Simulation summary

According to r²SCAN, CsTlPb (Cm) has a conventional cell volume of 537.5 Å³ and a number of atoms in the cell of 12.
At the r²SCAN+U level, PdTi16V7O40 (P-1) shows a conventional cell volume (64 atoms) of 689.9 Å³.
At the r²SCAN level, Cr8 Mn1 (I4/mmm) shows a conventional cell volume (18 atoms) of 236.3 Å³.
At the rev-vdW-DF2 level, In4 Mo1 Se10 Ta4 (R3m) shows a conventional cell volume (hexagonal axes) of 1326 Å³, a number of atoms in the cell of 57 and a volume per atom of 23.26 Å³.
According to r²SCANh, Bi1 Lu12 O28 Sb3 (C2/m) has a conventional cell volume (88 atoms) of 1117 Å³.
At the N12 level, Sn1 Ta1 V1 (Imma) shows a conventional cell volume (12 atoms) of 204.7 Å³.
At the r²SCAN level, NiZr2N2 (I4/mmm) shows a conventional cell volume (Z = 2) of 120.7 Å³.
According to GGA-PBEsol, Co4NiPtAl6 (C2/m) has a conventional cell volume of 286.4 Å³, a number of atoms in the cell of 24 and a volume per atom of 11.93 Å³.